Within r²SCAN, LaSiTe3 [P21/c] (temperature: 60) is found to have a c-axis lattice thermal conductivity at 60 K from the Boltzmann transport equation with r2SCAN of 4.04 W m-1 K-1.